With r²SCAN, we obtain for Sr₂PdCuAs₄ (Amm2) a single-crystal elastic constant C11 of 119 GPa, a single-crystal elastic constant C12 of 49.3 GPa, a single-crystal elastic constant C13 of 53.4 GPa, a single-crystal elastic constant C22 of 102 GPa, a single-crystal elastic constant C23 of 52.8 GPa and a single-crystal elastic constant C33 of 126 GPa.

With r²SCAN, we obtain for SrYBO₄ (P2₁/m) a principal component of the electric field gradient at the boron site of 0.21 ×10²¹ V/m², an EFG asymmetry parameter η at the B site of 0.07, a magnitude of the B quadrupole coupling constant of 0.210 MHz and a highest NQR transition frequency for B of 0.105 MHz.

Calculations on the interface between Ir(111) and HfO₂(110) (polar orthorhombic hafnia structure) with r2SCAN+rVV10 (remark: this method failed a lab check: a work of adhesion's change between two substrates) yield an ideal work of separation of 1.90 J/m2, a work of adhesion (limited to the metal's work of cohesion) of 1.90 J/m2 and a wetting angle of 110 deg.

Calculations on La₅PdGe₂ (Pbam) with r²SCAN yield an ε2^inter(3 eV) of 11 and an ε2^inter(5 eV) of 8.7.

Calculations on CsHgTe₂ (Cccm) with r2SCAN+rVV10 yield a principal component of the electric field gradient at the cesium site of -5.36 ×10²¹ V/m², an EFG asymmetry parameter η at the Cs site of 0.12, a magnitude of the Cs quadrupole coupling constant of 0.444 MHz, a highest NQR transition frequency for Cs of 0.095 MHz, a principal component of the electric field gradient at the tellurium site of 48.4 ×10²¹ V/m² and an EFG asymmetry parameter η at the Te site of 0.92.

Calculations on RhPd2Sb4 (C2/m) with r²SCAN yield a single-crystal elastic constant C46 of 19.8 GPa.

Calculations on Pd5PbP (P4/mmm) with HSE yield a calculated band gap of 0.00 eV.

Calculations on AlMoO₄ (Cmmm) (at 300 K) with r2SCAN+U yield a 50% quantile of the κL-weighted phonon frequency distribution for a 100 nm grain size of 162 cm-1 and a 90% quantile of the κL-weighted phonon frequency distribution for a 100 nm grain size of 364 cm-1.